DFT-r2SCAN run on Ga₆Mn₅ (C2/m) finished: constant-volume heat capacity at 50 K = 73 J/(mol K), constant-volume heat capacity at 100 K = 177 J/(mol K), constant-volume heat capacity at 200 K = 243 J/(mol K), constant-volume heat capacity at 298 K = 260 J/(mol K), constant-volume heat capacity at 600 K = 271 J/(mol K), constant-volume heat capacity at 1000 K = 273 J/(mol K)
r2SCAN+rVV10 run on CrCuBaTe₃ (P2₁/m) finished: constant-volume heat capacity at 50 K = 69.6 J/(mol K), constant-volume heat capacity at 100 K = 116.4 J/(mol K), constant-volume heat capacity at 200 K = 139.8 J/(mol K), constant-volume heat capacity at 298 K = 145.2 J/(mol K), constant-volume heat capacity at 600 K = 148.2 J/(mol K), constant-volume heat capacity at 1000 K = 149.4 J/(mol K)
r2SCAN+rVV10 run on CuCa₂O₂Br₂ (I4/mmm) finished: constant-volume heat capacity at 50 K = 42.7 J/(mol K), constant-volume heat capacity at 100 K = 93.8 J/(mol K), constant-volume heat capacity at 200 K = 138.6 J/(mol K), constant-volume heat capacity at 298 K = 154.7 J/(mol K), constant-volume heat capacity at 600 K = 168.7 J/(mol K), constant-volume heat capacity at 1000 K = 172.2 J/(mol K)
DFT-r2SCAN run on ScAs₃O₉ (Cc) finished: constant-volume heat capacity at 50 K = 42 J/(mol K), constant-volume heat capacity at 100 K = 104 J/(mol K), constant-volume heat capacity at 200 K = 186 J/(mol K), constant-volume heat capacity at 298 K = 231 J/(mol K), constant-volume heat capacity at 600 K = 290 J/(mol K), constant-volume heat capacity at 1000 K = 311 J/(mol K)
r2SCAN+rVV10 run on Mg₂SeBr₂ (R3̄m) finished: constant-volume heat capacity at 50 K = 40.0 J/(mol K), constant-volume heat capacity at 100 K = 82.5 J/(mol K), constant-volume heat capacity at 200 K = 110.5 J/(mol K), constant-volume heat capacity at 298 K = 118.0 J/(mol K), constant-volume heat capacity at 600 K = 123.0 J/(mol K), constant-volume heat capacity at 1000 K = 124.0 J/(mol K)
r2SCAN+U run on FeCsF₃ (C2/c) finished: constant-volume heat capacity at 50 K = 32.0 J/(mol K), constant-volume heat capacity at 100 K = 69.5 J/(mol K), constant-volume heat capacity at 200 K = 102.5 J/(mol K), constant-volume heat capacity at 298 K = 113.5 J/(mol K), constant-volume heat capacity at 600 K = 121.5 J/(mol K), constant-volume heat capacity at 1000 K = 123.5 J/(mol K)
DFT-r2SCAN run on DyTaO4 (C2/c) finished: constant-volume heat capacity at 50 K = 19.8 J/(mol K), constant-volume heat capacity at 100 K = 49.8 J/(mol K), constant-volume heat capacity at 200 K = 90.6 J/(mol K), constant-volume heat capacity at 298 K = 113.4 J/(mol K), constant-volume heat capacity at 600 K = 138.0 J/(mol K), constant-volume heat capacity at 1000 K = 145.2 J/(mol K)
DFT-r2SCAN run on cubic SrF₂ (Fm3̄m) finished: constant-volume heat capacity at 50 K = 12.0 J/(mol K), constant-volume heat capacity at 100 K = 36.6 J/(mol K), constant-volume heat capacity at 200 K = 60.6 J/(mol K), constant-volume heat capacity at 298 K = 67.8 J/(mol K), constant-volume heat capacity at 600 K = 72.9 J/(mol K), constant-volume heat capacity at 1000 K = 74.1 J/(mol K) [experimental value: heat capacity 70 J/(mol K) (298 K)]
DFT-r2SCAN run on Pd₃Ca₂Ge (R3̄m) finished: constant-volume heat capacity at 50 K = 54.0 J/(mol K), constant-volume heat capacity at 100 K = 107.4 J/(mol K), constant-volume heat capacity at 200 K = 136.8 J/(mol K), constant-volume heat capacity at 298 K = 143.4 J/(mol K), constant-volume heat capacity at 600 K = 148.2 J/(mol K), constant-volume heat capacity at 1000 K = 148.8 J/(mol K)
DFT-r2SCAN run on Ca₅Ge₂P₆ (Pbam) finished: constant-volume heat capacity at 50 K = 61 J/(mol K), constant-volume heat capacity at 100 K = 172 J/(mol K), constant-volume heat capacity at 200 K = 268 J/(mol K), constant-volume heat capacity at 298 K = 296 J/(mol K), constant-volume heat capacity at 600 K = 317 J/(mol K), constant-volume heat capacity at 1000 K = 321 J/(mol K)
r2SCAN+rVV10 run on K2MgZn2Se4 (C2/m) finished: constant-volume heat capacity at 50 K = 89.1 J/(mol K), constant-volume heat capacity at 100 K = 162.9 J/(mol K), constant-volume heat capacity at 200 K = 205.2 J/(mol K), constant-volume heat capacity at 298 K = 215.1 J/(mol K), constant-volume heat capacity at 600 K = 222.3 J/(mol K), constant-volume heat capacity at 1000 K = 223.2 J/(mol K)
DFT-r2SCAN run on Y2Ag2Se3S (Cm) finished: constant-volume heat capacity at 50 K = 84.0 J/(mol K), constant-volume heat capacity at 100 K = 147.2 J/(mol K), constant-volume heat capacity at 200 K = 183.2 J/(mol K), constant-volume heat capacity at 298 K = 192.0 J/(mol K), constant-volume heat capacity at 600 K = 197.6 J/(mol K), constant-volume heat capacity at 1000 K = 199.2 J/(mol K)